- Cs2AcScSe4 (P2/m): r²SCAN+rVV10 shifted to the HSE06 gap refractive index along c* at a wavelength of 589 nm 2.38, refractive index for 589 nm light polarised parallel to the b-axis 2.51, index of refraction along a at a wavelength of 589 nm 2.54
- La4GeSiN (Cmcm): r2SCAN volume per atom 27.7 Å3/atom
- PtZnSi (Pnma): r2SCAN ε1 at 633 nm -1.0, optical dielectric constant (imaginary part, 633 nm) 21
- SrCuZn2Ga (Imm2): r2SCAN CIELAB lightness 89, colour parameter a* -4, b* coordinate in CIELAB colour space 4, C* value in CIELAB color space 6
- Ra2HgO2I2 (C2/m): r²SCAN+rVV10 energy above the convex hull 0.0 meV per atom, atomization energy per atom 3.79 eV atom⁻¹, ρ 7.29 g/cm3, energy of formation including the spin-orbit interaction -1.975 eV atom⁻¹
- Cs2PbCdBr6 (Fm-3m): r²SCAN+rVV10 Cs-site Vzz 0.00 ×10²¹ V/m², Pb-site Vzz 0.00 ×10²¹ V/m², Cd-site Vzz 0.00 ×10²¹ V/m², Br-site Vzz 22.9 ×10²¹ V/m², asymmetry parameter of the electric field gradient at Br 0.00, absolute value of eQV_zz/h at the bromine nucleus 171 MHz
- RbNaS (P4/nmm), S_i: r²SCAN+rVV10 with HSE06 band edges ZPL energy for hole capture by the -2 charge state 3.16 eV, lattice reorganization energy λ (h⁺ capture, initial q = -2) 1.49 eV, mean phonon energy Eph for capture of a hole by the -2 charge state 10 meV, lower limit of the Huang-Rhys parameter for hole capture at q = -2 142.2, classical barrier ΔEb for non-radiative hole capture in the -2 charge state 0.47 eV, photoluminescence peak energy for radiative recombination of a valence-band hole with the defect in charge state -2 1.67 eV
- cubic TbNiSb(110)/orthorhombic AgCd2GaS4(100) stack: r²SCAN+rVV10 with HSE06 band edges (remark: 4f levels left out) valence band step from the substrate to the film 1.58 eV, conduction band step from the substrate to the film -0.20 eV
- Ca2RhPdSn4 (Amm2), 119Sn Mössbauer resonance: r2SCAN site-averaged isomer shift δIS (CaSnO3 or SnO2 reference) 1.97 mm/s
- a-Se0.6Ge0.4: r²SCAN+rVV10 (remark: a learned potential made the glass; this method failed its lab check; its conductivities tend to be low) Allen-Feldman thermal conductivity at 100 K 0.157 W/m-K, Allen-Feldman thermal conductivity at 150 K 0.169 W/m-K, Allen-Feldman thermal conductivity at 200 K 0.174 W/m-K, Allen-Feldman thermal conductivity at 250 K 0.177 W/m-K, Allen-Feldman thermal conductivity at 400 K 0.180 W/m-K, Allen-Feldman thermal conductivity at 500 K 0.180 W/m-K
- RbNa2LiCl4 (Cmcm): r²SCAN+rVV10 conduction-band effective mass 0.43 mₑ
- BaFeCoP2 (C2): SevenNet-l3i5 (machine-learned potential) bulk elastic modulus 87 GPa
- C13H12Cl2N4OPb (P-1): r²SCAN+rVV10 elastic stiffness C24 -12.4 GPa, elastic stiffness C25 2.5 GPa, elastic stiffness C26 -3.4 GPa, elastic stiffness C34 -12.1 GPa, elastic stiffness C35 1.8 GPa, elastic stiffness C36 0.4 GPa
- KBiCd2F8 (Pmmm): r²SCAN shifted to the HSE06 gap n(0) 1.63, electronic contribution to the dielectric constant 2.67, real refractive index (589 nm) 1.65, long-wavelength Δn 0.017, optical anisotropy Δn (589 nm) 0.018, Abbe coefficient 47
- Ba3SnGe2O8 (P-3m1): r2SCAN ⟨q_Bader⟩(Ba) 1.61 e, ⟨q_Bader⟩(Sn) 1.51 e, ⟨q_Bader⟩(Ge) 2.36 e, ⟨q_Bader⟩(O) -1.38 e
- CaMg14NiO16 (Pmmm): HSE06 largest magnitude of the magnetisation integrated over one Ni-centred atomic sphere 1.68 μ_B